Computed values

- KZn(NH2)2F (#15): hybrid DFT (HSE06) unit cell volume (Z = 4) 507.6 Å³
- In3Al2AsSb4 (#160): PET-MAD-S 1.6 (machine-learned potential) unit cell volume (hexagonal axes, 30 atoms) 940.3 Å³
- In2SbAs (#156): PET-MAD-S 1.6 (machine-learned potential) cell volume 252.6 Å³, number of formula units Z 2
- VNbC2 (#123): DFT-PBE unit cell volume 41.09 Å³, number of atoms in the cell 4
- TiTa2N (#129): SCAN+rVV10 unit cell volume 110.8 Å³, number of formula units Z 2, volume per atom 13.85 Å³
- FePd3Cu3Al (#115): DFT-PBEsol unit cell volume (8 atoms) 104.1 Å³
- Ti2TaNbRu4 (#47): PET-MAD-S 1.6 (machine-learned potential) unit cell volume (8 atoms) 122.4 Å³
- YMgAl (Imma): SevenNet-0 (machine-learned potential) cell volume V (12 atoms) 271.2 Å³, volume per atom 22.60 Å³
- W2Co (#140): SevenNet-l3i5 (machine-learned potential) unit-cell volume 170.1 Å³, number of atoms in the cell 12
- BaSrZr2O6 (P4/mmm): DFT-PBE conventional cell volume 147.6 Å³, number of atoms in the cell 10, volume per atom 14.76 Å³
- CaThGe3 (#115): DFT (r2SCAN) cell volume (10 atoms) 237.0 Å³
- V6CoRh (#200): DFT (r2SCAN) unit cell volume 102.9 Å³, number of formula units Z 1
- fluorite-type NbH2 (Fm-3m): r²SCAN+rVV10 unit cell volume (Z = 4) 93.36 Å³
- Ba3Ag3Cd2InGe6 (#22): DFT-PBEsol conventional cell volume 1395 Å³, number of formula units Z 4, volume per atom 23.26 Å³
- C16H15NO2 (#1): r²SCAN+rVV10 cell volume V (Z = 2) 625.6 Å³
- Sc2YAlO6 (R-3): OFR2 volume of the conventional unit cell (hexagonal axes, 30 atoms) 350.3 Å³
- BiVI5Br (#1): r²SCAN+rVV10 unit cell volume 303.8 Å³, number of formula units Z 1
- Cs2HfBr4I2 (#139): DFT (r2SCAN) unit-cell volume 720.3 Å³, number of formula units Z 2
- Ba4SeTe3 (Cmmm): DFT (r2SCAN) volume of the unit cell 674.6 Å³, number of formula units Z 2
- Ba3SrRh2H10 (#25): DFT-PBEsol cell volume V 241.9 Å³, number of atoms in the cell 16
- CuAu2Br6 (#14): r²SCAN+rVV10 cell volume V (Z = 2) 484.0 Å³, volume per atom 26.89 Å³
- Cs2YAsSe (#187): DFT-PBE unit cell volume (Z = 1) 239.8 Å³
- SnPtNi6 (#123): DFT (r2SCAN) volume of the unit cell 195.9 Å³, number of atoms in the cell 16
- GaInN2 (C2/m): AM05 conventional cell volume (16 atoms) 179.5 Å³